DFT results

We ran r2SCAN on Mg2AlNbO6 (R3) and found that its bulk modulus is 194 GPa.
When Co₂NiGe (P4/mmm) is calculated with r2SCAN, the mean Bader charge (Co) is 0.09 e, the mean Bader charge (Ni) is -0.23 e and the mean Bader charge (Ge) is 0.04 e.
When the CaTiO₃(001)/V(110) interface is calculated with r2SCAN+rVV10 (remark: the interface didn't stay intact), the spacing is 1.21 Å.
We ran r2SCAN on BaAg₂In (R-3m) and found that its field gradient Vzz (Ba) is -7.17 ×10²¹ V/m², its field gradient's asymmetry (Ba) is 0.00, its quadrupole coupling size (Ba) is 40.9 MHz, its highest NQR line (Ba) is 20.5 MHz, its field gradient Vzz (Ag) is 12.3 ×10²¹ V/m² and its field gradient's asymmetry (Ag) is 0.00.